DFT results

Zr3Mn2Ni4 (P-1) by DFT (r2SCAN) => unit cell volume 264.1 Å³, number of atoms in the cell 18, volume per atom 14.67 Å³
cubic Ag1 Zr3 (Pm-3m) by DFT-PBE => unit cell volume 85.71 Å³, number of formula units Z 1